First-principles data

When p-type conduction in rocksalt magnesium selenide in Fm-3m, no. 225 is calculated with r²SCAN with spin–orbit coupling, the Seebeck coefficient at 300 K (doping 1e+18 per cm³) is 559 μV/K, the Seebeck coefficient at 300 K (doping 1e+19 per cm³) is 362 μV/K, the Seebeck coefficient at 300 K (doping 1e+20 per cm³) is 181 μV/K and the Seebeck coefficient at 300 K (doping 1e+21 per cm³) is 66 μV/K.